## cubic Ca₆In₂O in Fm3̄m
r2SCAN results
number of electrons per f.u. not assigned to any atom: 0.55